Calculated properties

- Sr₃SnSe₄ (Pmm2): r2SCAN+rVV10 Vzz at the Sn nucleus 5.84 ×10²¹ V/m², ηQ(Sn) 0.35
- Fm-3m Cu(100) on P-1 HfZrO4(001) [baddeleyite (001)]: r2SCAN+rVV10 (remark: this method failed a lab check: work of separation) interfacial work of separation 1.30 J/m²
- Li₃Mn₃CrO₈ (C2/m): r2SCAN+U Mn 3d PDOS per atom integrated over occupied states 4.9, normalized first moment of the occupied Mn 3d projected density of states about the VBM -4.36 eV, Cr 3d PDOS per atom integrated over occupied states 4.1, normalized first moment of the occupied Cr 3d projected density of states about the VBM -2.52 eV, O 2p PDOS per atom integrated over occupied states 5.1, normalized first moment of the occupied O 2p projected density of states about the VBM -3.89 eV
- Ni₂PdCu₆ (P6̄m2): r2SCAN real dielectric function ε1(633 nm) -13, ε2 at 633 nm 16